crystal	symmetry	system	method	remark	result
NbSeBr3	P2/c	-	r2SCAN+rVV10	without LO-TO splitting	highest Γ-point phonon frequency 334 1/cm
Ho4O7BCl	P21/c	-	DFT-HSE06	4f levels left out	theoretical direct gap Eg^dir 6.47 eV
yttrium palladium fluoride YPd2F11	I4/mcm	-	DFT-r2SCAN	-	per-atom electron population of the occupied Y(4d) states 0.9; VBM-referenced center of mass of the occupied Y 4d partial DOS -3.90 eV; per-atom electron population of the occupied Pd(4d) states 7.5; VBM-referenced center of mass of the occupied Pd 4d partial DOS -3.60 eV; per-atom electron population of the occupied F(2p) states 5.5; VBM-referenced center of mass of the occupied F 2p partial DOS -2.93 eV
GaAl4Sb5	Imm2	-	the study of doping limits (r2SCAN+rVV10, against HSE06's band edges)	-	EC − EF at the n-type doping limit 0.068 eV; EF − EV at the p-type doping limit -0.56 eV
PrCoAl4	Pmma	-	DFT-r2SCAN	-	R(450 nm) 52 %; R(550 nm) 53 %; R(633 nm) 55 %; R(650 nm) 56 %
Ba-Mg-Pb compound BaMg2Pb2	P4/nmm	-	DFT-r2SCAN	-	average volume of barium atoms by Bader partitioning 31.1 Å³; average volume of magnesium atoms by Bader partitioning 9.3 Å³; average volume of lead atoms by Bader partitioning 51.6 Å³
Cd2SnSiP4	I-4	Lu on Sn's site	a hydrogen-like model (on r2SCAN's band mass)	a hydrogen-like estimate	acceptor charge transition level referenced to the VBM 0.03 eV; depth of the defect's deepest level from the nearer band edge 0.03 eV
ZrxCe1−xO2 (x = 0.875)	P21/c	substitutionally disordered alloy	DFT-HSE06	-	theoretical energy gap including spin-orbit interaction 3.74 eV
thallium mercury sulfide Tl2Hg3S4	C2/c	evaluated at temperature T = 300 K	r2SCAN+rVV10	-	κL ∥ a (within one 100 nm grain) 0.45 W m-1 K-1; κL ∥ b (within one 100 nm grain) 0.53 W m-1 K-1; κL ∥ c (within one 100 nm grain) 0.39 W m-1 K-1
Ga2BSb3	P3m1	-	DFT-PBEsol	-	V/N 25 Å³/atom
barium palladium phosphide BaPd8P4	I4/m	-	DFT-r2SCAN	-	imaginary part of the interband dielectric function at 0.5 eV 68; imaginary part of the interband dielectric function at 0.75 eV 40; imaginary part of the interband dielectric function at 1 eV 37; imaginary part of the interband dielectric function at 1.25 eV 35; imaginary part of the interband dielectric function at 1.5 eV 23; imaginary part of the interband dielectric function at 2 eV 14
Y2In9Sn	P4/mmm	-	DFT-r2SCAN	elastically unstable	elastic constant C11 74.3 GPa; elastic constant C12 43.2 GPa; elastic constant C13 44.2 GPa; elastic constant C33 75.2 GPa; elastic constant C44 -1.4 GPa; elastic constant C66 24.4 GPa
Sr2Pd4GaSn3	P-4m2	-	DFT-r2SCAN	-	V/N 23 Å³/atom
ordered Cs1.5Li1.5Sb	R-3m	-	DFT (LDA)	-	ΔHf -0.5 eV/atom
Ca2RhAl3	P63/mmc	(10-10) surface, 9.6 Å film	DFT-PBEsol	-	DOS within ~0.2 eV of EF 0.623 states/eV per atom
Ca-La-Zn-In compound Ca2LaZn2In2	R-3m	-	DFT-r2SCAN	-	V/N 27 Å³/atom